Calculated properties

Task: estimate the PBEsol+DMFT result for Co3CuNi4 (P4/mmm).
Answer: largest screened d-shell local moment in the paramagnetic phase 1.112 μ_B, maximum instantaneous local moment of a d shell 1.698 μ_B and effective mass enhancement 2.558